DFT results

RbYCo2Cl8 in C2/m; HSE06; theoretical smallest direct gap 4.37 eV
AuScSnSe3 (gold scandium tin selenide) in Pnma, No. 62; HSE06; theoretical smallest direct gap 1.34 eV; bandgap calculated with spin–orbit coupling (SOC) 0.25 eV; theoretical minimum vertical band gap in the presence of SOC 1.30 eV
Na2Cr3NbSe8 in P2/m; HSE06; theoretical smallest direct gap 0.65 eV
Cs3HSe2O8 phase III; GW (G0W0@r2SCAN); theoretical smallest direct gap 7.70 eV; spectral weight of the quasiparticle peak at the VBM 0.79; CBM quasiparticle weight Z 0.85; bandgap calculated with spin–orbit coupling (SOC) 7.68 eV; theoretical minimum vertical band gap in the presence of SOC 7.71 eV
Li4(BH4)(NH2)3 in I213; HSE06; theoretical smallest direct gap 5.30 eV; bandgap calculated with spin–orbit coupling (SOC) 5.23 eV
RbNa2LaCl6 (rubidium sodium lanthanum chloride) in R3, No. 146; HSE06; theoretical smallest direct gap 6.71 eV; bandgap calculated with spin–orbit coupling (SOC) 6.59 eV
BiRb2SbO4 in C2, No. 5; r²SCAN; theoretical smallest direct gap 2.38 eV; bandgap calculated with spin–orbit coupling (SOC) 2.30 eV
Ba5Hg2Sb4O2 in C2/m; HSE06; theoretical smallest direct gap 0.05 eV; bandgap calculated with spin–orbit coupling (SOC) 0.00 eV
BaSrAg2H6 (barium strontium silver hydride) in C2/c, No. 15; r²SCAN; theoretical smallest direct gap 0.98 eV
PtBaGeO6 in P312, No. 149; HSE06; theoretical smallest direct gap 0.95 eV
Na3Tm2ScSe6 (sodium thulium scandium selenide) in C2/m, No. 12; HSE06 (remark: 4f levels left out); theoretical smallest direct gap 3.11 eV
SrB2O4 in Pbcn, No. 60; HSE06; theoretical smallest direct gap 6.93 eV
RbUBr4 (rubidium uranium bromide) in C2/c, No. 15; HSE06; theoretical smallest direct gap 0.60 eV
Ca2BiFeO6 (calcium bismuth iron oxide) in C2/m, No. 12; r2SCAN+U; theoretical smallest direct gap 1.58 eV; bandgap calculated with spin–orbit coupling (SOC) 1.35 eV
Li3FeH7 (lithium iron hydride) in Cm, No. 8; HSE06; theoretical smallest direct gap 4.44 eV; bandgap calculated with spin–orbit coupling (SOC) 4.39 eV
MgO in Fm-3m; HSE06; theoretical smallest direct gap 6.56 eV; volumetric mass density 3.61 g/cm3; energy relative to the most stable decomposition products -1504 meV per atom [measured: band gap = 7.7 eV (direct, optical), density = 3.581 g/cm³ (halite structure, calculated from X-ray cell)]